With PBEsol, harmonic, we obtain for TiGe2O6 [P-31m, trigonal] an upper bound over lower bound of the lowest phononic bandgap from DFT-PBEsol (taken as 1 without a gap) of 1, a phonon zero-point energy (ZPE) with the PBEsol functional of 76.3 meV atom⁻¹, a S_vib (298 K, PBEsol) of 131.4 J/(mol K) and a harmonic Cv(298 K) from PBEsol of 161.1 J/(mol K).
Calculations on VBO4 [I4_1/amd, tetragonal] with a learned potential, quasi-harmonic to first order, at constant pressure, on a structure that the potential relaxed and DFT didn't yield a heat capacity at constant pressure at 300 K by a learned potential of 88.2 J/(mol K).
With PBEsol, harmonic, we obtain for CaGeSe2 [R-3m, rhombohedral] an upper bound over lower bound of the lowest phononic bandgap from DFT-PBEsol (taken as 1 without a gap) of 1, a phonon zero-point energy (ZPE) with the PBEsol functional of 23.4 meV atom⁻¹ and a S_vib (298 K, PBEsol) of 160.0 J/(mol K).
Calculations on MnP-type NiSi with PBEsol, quasi-harmonic to first order, at constant pressure yield a molar heat capacity Cp at 300 K using the PBEsol functional of 44.4 J/(mol K). Measurements on it find a heat capacity of 10.9 cal/(mol K) (293 K).
Calculations on full-Heusler SnPd2Y with PBEsol yield a minimum optical phonon frequency ω_min at the Γ point (imaginary modes negative) of 66.95 1/cm, a mean linear thermal expansivity at 300 K of 18.64 ×10⁻⁶ K⁻¹, a Grüneisen coefficient at a temperature of 300 K of 3.196, a heat capacity at constant pressure (300 K) of 103.92 J/(mol K) and a S at 298.15 K of 184.00 J/(mol K).
Calculations on CoPbTe2O6 [P2_1, monoclinic] with PET-OMat, harmonic, on a structure that the potential relaxed and DFT didn't yield an edge ratio ν_high/ν_low of the lowest-lying vibrational band gap predicted by an ML potential (1 for a gapless spectrum) of 1.05, a zero-point vibrational energy (ZPVE) from a machine-learning interatomic potential of 51.5 meV atom⁻¹ and a vibrational entropy at 298 K by a learned potential of 285 J/(mol K).
Calculations on BaGaSnH [P3m1] with PBEsol yield a S at 298.15 K of 131.56 J/(mol K).
With a learned potential, quasi-harmonic to first order, at constant pressure, on a structure that the potential relaxed and DFT didn't, we obtain for InPdTb [P-62m, hexagonal] a heat capacity at constant pressure at 300 K by a learned potential of 74.4 J/(mol K).
With PBEsol, we obtain for Heusler PbPd2Y [Fm-3m, cubic] a minimum optical phonon frequency ω_min at the Γ point (imaginary modes negative) of 65.63 1/cm, a mean linear thermal expansivity at 300 K of 20.65 ×10⁻⁶ K⁻¹, a Grüneisen coefficient at a temperature of 300 K of 3.262, a heat capacity at constant pressure (300 K) of 105.16 J/(mol K) and a S at 298.15 K of 196.20 J/(mol K).
With PBEsol with the coupling to phonons, we obtain for Ni2ZrAl [Fm-3m] an electronic specific heat coefficient γ of 14.32 mJ/(mol K²). As measured, it has a Sommerfeld coefficient of 13.668 mJ/(mol K²) (Heusler).
With r2SCAN, quasi-harmonic to first order, at constant pressure, with the electrons' part, if any, we obtain for Ga4Na [I4/mmm, tetragonal] a r2SCAN isobaric heat capacity at 300 K of 124.0 J/(mol K).
With PET-OMAD, quasi-harmonic to first order, at constant pressure (on a structure that the potential relaxed and DFT didn't), we obtain for CoNbO4 [C2/m] a heat capacity at constant pressure at 300 K by a learned potential of 108.0 J/(mol K).